Computed values

Within PBEsol, F₃Sc (space group Pm3̄m, No. 221) is found to have a unit cell volume of 65.01 Å³ and a number of formula units Z of 1.
CoNi₃Si₄ (space group Pm, No. 6) was studied in PET-OMat-S (machine-learned potential), where its unit cell volume equals 96.11 Å³ and its number of formula units Z equals 1.
Within OFR2, Hg₄Po₃Te (space group Pm3̄m, No. 221) is found to have a unit cell volume of 232.0 Å³ and a number of atoms in the cell of 8.
Within r2SCAN, TiTa3Nb3 (space group P21/m) is found to have a unit cell volume (Z = 2) of 250.5 Å³ and a volume per atom of 17.89 Å³.
H₂SSn (space group Cm, No. 8) was studied in rev-vdW-DF2, where its unit cell volume equals 182.3 Å³, its number of formula units Z equals 2 and its volume per atom equals 22.79 Å³.
Within r2SCAN, LuP₃Y₂ (space group P3̄m1, No. 164) is found to have a unit cell volume of 133.7 Å³ and a number of formula units Z of 1.
Li2ThN2 (space group P-3m1) was studied in PET-OMat-S (machine-learned potential), where its unit cell volume equals 65.42 Å³ and its number of atoms in the cell equals 5.
Within MS-PBEl, Au₂Nb₃Ta (space group Amm2, No. 38) is found to have a unit cell volume (12 atoms) of 208.0 Å³.
AgH₂Li₃ (space group P3̄m1, No. 164) was studied in vdW-DF3-opt2, where its unit cell volume (Z = 1) equals 64.80 Å³.
Within r2SCAN+D3(BJ)-ATM, GeH3Cl (space group Cmc21) is found to have a unit cell volume (Z = 4) of 320.3 Å³ and a volume per atom of 16.02 Å³.
Within r2SCAN+SOC, Ba2AlAu (space group Amm2) is found to have a unit cell volume (8 atoms) of 282.5 Å³.
Pd₄TiZn₃ (space group Im3̄m, No. 229) was studied in r2SCAN, where its unit cell volume (16 atoms) equals 230.4 Å³.
Within LDA, CoLa₂MnSi₆ (space group Amm2, No. 38) is found to have a unit cell volume of 329.6 Å³, a number of formula units Z of 2 and a volume per atom of 16.48 Å³.
Within r2SCANh, GeN₄Y₂Zn (space group I4̄2m, No. 121) is found to have a unit cell volume of 234.8 Å³, a number of formula units Z of 2 and a volume per atom of 14.68 Å³.
Within PBEsol, C₂SiZr (space group Cm, No. 8) is found to have a unit cell volume (Z = 4) of 203.0 Å³.
Within r2SCAN, Ag₆Al₃Ca₂ (space group R3̄c, No. 167) is found to have a unit cell volume (hexagonal axes) of 1329 Å³, a number of formula units Z of 6 and a volume per atom of 20.14 Å³.
Within PBEsol, Ge₄MoTi (space group F222, No. 22) is found to have a unit cell volume of 364.4 Å³, a number of atoms in the cell of 24 and a volume per atom of 15.19 Å³.
TaW2N3 (space group Pm) was studied in PET-OMat-S (machine-learned potential), where its unit cell volume equals 63.48 Å³ and its number of formula units Z equals 1.
BeNaP (space group P4/nmm, No. 129) was studied in PBE, where its unit cell volume equals 95.40 Å³, its number of formula units Z equals 2 and its volume per atom equals 15.90 Å³.
Within r2SCAN, Ag₅MgZn₄ (space group P2₁, No. 4) is found to have a unit cell volume (20 atoms) of 320.0 Å³ and a volume per atom of 16.00 Å³.
CKNSe (space group R3m, No. 160) was studied in r2SCAN+rVV10, where its unit cell volume (hexagonal axes, 12 atoms) equals 285.5 Å³ and its volume per atom equals 23.79 Å³.
Os₃PtSb₁₂Sr (space group R3̄, No. 148) was studied in r2SCAN, where its unit cell volume (hexagonal axes) equals 1244 Å³, its number of atoms in the cell equals 51 and its volume per atom equals 24.39 Å³.
Within r2SCAN, AlB2-type ScB2 (space group P6/mmm) is found to have a unit cell volume of 30.30 Å³ and a number of atoms in the cell of 3.
AgCd₂F₅ (space group P3m1, No. 156) was studied in r2SCAN, where its unit cell volume (Z = 1) equals 118.7 Å³.